BEEF-vdW gives orthorhombic niobium monoboride [Pnma, orthorhombic] a conventional cell volume of 91.86 Å³ and a number of formula units Z of 4.